{"compound": "cubic Laves phase CaAl₂", "method": "r2SCAN", "superconducting critical temperature Tc at μ* = 0.10 [K]": 0.35, "superconducting critical temperature Tc at μ* = 0.16 [K]": 0.00}
{"compound": "Pd5TlAs", "space_group": "P4/mmm", "method": "PBEsol + spin-orbit coupling", "superconducting critical temperature Tc at μ* = 0.10 [K]": 0.00, "superconducting critical temperature Tc at μ* = 0.16 [K]": 0.00}
{"compound": "tetragonal BaPdSn₃", "space_group": "I4mm", "method": "r2SCAN", "superconducting critical temperature Tc at μ* = 0.10 [K]": 0.24, "superconducting critical temperature Tc at μ* = 0.16 [K]": 0.00}
{"compound": "cubic Ta₆RhIr", "space_group": "Pm3̄", "method": "r2SCAN", "superconducting critical temperature Tc at μ* = 0.10 [K]": 0.00, "superconducting critical temperature Tc at μ* = 0.16 [K]": 0.00}